VASP (HSE06 single points, Freysoldt) gives threefold vacancy beside Mg in HfO2 at Δμ(O) = −4.5 eV a thermodynamic trap depth for the first electron of 1.29 eV, an E_opt of the first trapped electron of 2.45 eV, an effective correlation energy U of 0.719 eV and a BE of 1.87 eV.